DFT results

1. Zn2GaTaN4 (space group Pmn21): DD-RSH-CAM with spin-orbit coupling calculated band gap 4.25 eV
2. Na2MnSnS4 (space group C2): r2SCAN+rVV10 distance to the convex hull 44 meV per atom, atomisation energy per atom 3.71 eV atom⁻¹, volumetric mass density 3.16 g/cm³, formation energy per atom including spin-orbit coupling -1.020 eV atom⁻¹